| crystal | space group | functional | result |
|---|---|---|---|
| Y3LuSi4 | Cm | r2SCAN+SOC | cell volume V (Z = 2) 340.0 Å³; volume per atom 21.25 Å³ |
| silicon carbide | P3m1 | DFT (PBEsol) | cell volume V 64.69 Å³; number of formula units Z 3 |
| Ba3PbUS6 | R-3c | r2SCAN+rVV10 | volume of the conventional unit cell (hexagonal axes) 1903 Å³; number of atoms in the cell 66 |
| Sc3Zr3MnTe2 | P-62m | DFT (r2SCAN) | unit cell volume (Z = 1) 194.9 Å³ |